{"compound": "trigonal KPu2Cl6", "space_group": "P-31m", "method": "r2SCAN+rVV10", "cell volume V (9 atoms) [Å³]": 290.3}
{"compound": "hexagonal RbCdP", "space_group": "P63/mmc", "method": "PET-OMAD-S (machine-learned potential)", "volume of the unit cell [Å³]": 176.5, "number of atoms in the cell": 6, "volume per atom [Å³]": 29.41}
{"compound": "hcp Y", "space_group": "P63/mmc", "method": "DFT (PBEsol)", "volume of the conventional unit cell (2 atoms) [Å³]": 62.41}
{"compound": "tetragonal CuGa3As2Se2", "space_group": "P-4m2", "method": "r2SCAN0", "volume of the conventional unit cell (8 atoms) [Å³]": 176.3}
{"compound": "orthorhombic Nb5Ni", "space_group": "Cmmm", "method": "r2SCAN+rVV10", "unit-cell volume [Å³]": 199.4, "number of atoms in the cell": 12}
{"compound": "hexagonal Zn4FeGaO7", "space_group": "P63/mmc", "method": "PBE+U", "volume of the conventional unit cell (Z = 2) [Å³]": 306.5}
{"compound": "tetragonal CsHg2AlTe4", "space_group": "I-42d", "method": "DFT (PBE)", "cell volume V [Å³]": 1451, "number of atoms in the cell": 32}
{"compound": "rhombohedral Li2TaNbO6", "space_group": "R3", "method": "DFT (PBE)", "unit-cell volume (hexagonal axes) [Å³]": 327.0, "number of formula units Z": 3, "volume per atom [Å³]": 10.90}